V$_2$SrO$_5$ (C2/c, #15) by r²SCAN+U → G 29 GPa, E-modulus 74 GPa
tantalum tetratelluride (TaTe$_4$) (P4/ncc, #130), at 300 K by r²SCAN+rVV10 (remark: metallic, and in good metals electrons carry most of the heat; the lattice part leaves out scattering by electrons, so may be too high) → lattice contribution to the thermal conductivity along a within one grain of size 100 nm 1.5 W/m·K, lattice thermal conductivity along the b axis within a single 100 nm grain 1.5 W/m·K, grain-interior phonon thermal conductivity parallel to c at 100 nm grain size 3.1 W/m·K
CaB2S4 (Cccm), holes by HSE06 + SOC → Seebeck coefficient (1e+18 cm⁻³ doping, 600 K) 643 uV/K, Seebeck coefficient (1e+19 cm⁻³ doping, 600 K) 445 uV/K, Seebeck coefficient (1e+20 cm⁻³ doping, 600 K) 252 uV/K, Seebeck coefficient (1e+21 cm⁻³ doping, 600 K) 93 uV/K
K$_5$H$_4$F (R$\bar{3}$m, #166) by r2SCAN meta-GGA → frequency of the lowest Γ-point optical mode (negative values denote imaginary frequencies) 51.45 cm-1
KIn2AcI6 (R3) by r²SCAN+rVV10 → per-atom electron population of the occupied Ac(5f) states 0.4, normalized first moment of the occupied Ac 5f projected density of states about the VBM -1.93 eV, per-atom electron population of the occupied I(5p) states 5.3, normalized first moment of the occupied I 5p projected density of states about the VBM -2.13 eV
Ti$_2$SrF$_{11}$ (P$\bar{1}$, #2) by r2SCAN meta-GGA → ratio of bulk modulus to shear modulus 1.47, longitudinal wave speed c$_L$ 4.23 km s⁻¹, speed of sound (transverse waves) 2.53 km s⁻¹, mean sound velocity v$_m$ 2.80 km s⁻¹, Debye characteristic temperature 342 K, κ$_L$,min 0.87 W/m·K
InAlCl6 (C2), +0.5% biaxial strain in the (001) plane by BEEF-vdW → average volume per atom 26.7 Å³ per atom
Al$_2$AgSe$_4$ (P$\bar{4}$2m, #111), on the lattice of AgAl2Te4 by AM05 → electronic density of states near the Fermi level (within about 0.2 eV) 0.873 states/eV per atom
InAgGeTe$_4$ (I$\bar{4}$, #82), at 600 K by r²SCAN+rVV10 → lattice contribution to the thermal conductivity along a within one grain of size 100 nm 0.85 W/m·K, lattice thermal conductivity along the b axis within a single 100 nm grain 0.85 W/m·K, grain-interior phonon thermal conductivity parallel to c at 100 nm grain size 0.66 W/m·K
SnIrZr (P$\bar{6}$2m, #189) by r2SCAN meta-GGA → per-atom electron population of the occupied Sn(5p) states 2.9, centre of gravity of the occupied Sn 5p states with respect to the Fermi energy -3.80 eV
Si0.125Ge0.875/Si0.8125Ge0.1875 on Si0.375Ge0.625(001) by HSE06 + SOC → conduction band offset (Si$_{0.8125}$Ge$_{0.1875}$ relative to Si$_{0.125}$Ge$_{0.875}$) -0.572 eV, valence band offset (Si$_{0.125}$Ge$_{0.875}$ relative to Si$_{0.8125}$Ge$_{0.1875}$) 0.504 eV, theoretical bandgap of Si$_{0.125}$Ge$_{0.875}$ 0.834 eV, theoretical bandgap of Si$_{0.8125}$Ge$_{0.1875}$ 0.766 eV
SnTl$_2$O$_3$ (Pnma, #62) by r2SCAN meta-GGA → ratio of bulk modulus to shear modulus 1.87, longitudinal wave speed c$_L$ 2.91 km s⁻¹, speed of sound (transverse waves) 1.63 km s⁻¹, mean sound velocity v$_m$ 1.81 km s⁻¹, Debye characteristic temperature 208 K, κ$_L$,min 0.51 W/m·K
TcCrLaSrO$_6$ (P2$_1$, #4) by HSE06 hybrid DFT → theoretical lowest direct bandgap 2.88 eV, mass per unit volume 6.55 g/cm³
SrSi$_6$N$_8$ (010)/rhombohedral Al$_2$O$_3$ (01$\bar{1}$2) stack, fit 2 by r²SCAN+rVV10 with HSE06 band edges → valence band offset (SrSi$_6$N$_8$ relative to Al$_2$O$_3$) 2.98 eV, conduction band offset (SrSi$_6$N$_8$ relative to Al$_2$O$_3$) -0.772 eV
Si$_{1-x}$Ge$_x$ (x = 0.4375)–Si heterointerface on a (001) Ge substrate by HSE06 + SOC → conduction band offset (Si relative to Si$_{0.5625}$Ge$_{0.4375}$) -0.378 eV, valence band offset (Si$_{0.5625}$Ge$_{0.4375}$ relative to Si) 0.207 eV, theoretical bandgap of Si$_{0.5625}$Ge$_{0.4375}$ 0.640 eV, theoretical bandgap of Si 0.469 eV
PtSeSO$_8$ (Cm, #8), +1.6% biaxial strain in the (010) plane by HSE06+D3(BJ) → theoretical E$_{gap}$ 3.58 eV
high-temperature clinoenstatite (MgSiO3) (C2/c), holes by r²SCAN + SOC → Seebeck coefficient (1e+18 cm⁻³ doping, 300 K) 676 uV/K, Seebeck coefficient (1e+19 cm⁻³ doping, 300 K) 478 uV/K, Seebeck coefficient (1e+20 cm⁻³ doping, 300 K) 283 uV/K, Seebeck coefficient (1e+21 cm⁻³ doping, 300 K) 109 uV/K
ilmenite-type zinc metagermanate (R$\bar{3}$, #148), Au$_{\mathrm{Zn}}$, 1 in 8 by r2SCAN meta-GGA → total spin magnetic moment of the cell 0.999 μB, maximum atom-resolved spin moment 0.534 μB
C$_3$H$_5$NTe$_2$ (P$\bar{1}$, #2), at 4 GPa by r²SCAN+D3(BJ) → directional harmonic mean hole mass ⟨1/m$_h$*⟩⁻¹ 0.741 mₑ
La$_5$O$_{10}$Te$_2$Br$_3$ (C2/m, #12) by r2SCAN meta-GGA → conduction-band density-of-states effective mass 3.0 mₑ, N$_c$ at room temperature 1.3e+20 per cm³, energy separation to the next conduction band 0.42 eV, hole effective mass 4.9 mₑ, hole density-of-states effective mass 14 mₑ, effective density of states in the valence band at room temperature 1.3e+21 per cm³
CsAg2CeBr6 (R3) by r²SCAN+U → energy above the hull (EAH) 47 meV/atom, mass per unit volume 4.75 g/cm³
Sn$_4$Ca$_3$ (Immm, #71) by r2SCAN meta-GGA → 400–700 nm absorption cross section per volume of a sphere in water in the small-particle limit 10 μm²/μm³, 700–1350 nm absorption cross section per volume of a sphere in water in the small-particle limit 9.5 μm²/μm³
Sr6AuN (C2/m) by r²SCAN+rVV10 → average volume per atom 38.9 Å³ per atom
NiSc$_2$La (P4/mmm, #123) by r2SCAN meta-GGA → average volume per atom 22.8 Å³ per atom